Calculated properties

We ran HSE06 on Au3ZnSn3 (R-3) and found that its theoretical E$_g$ is 0.00 eV.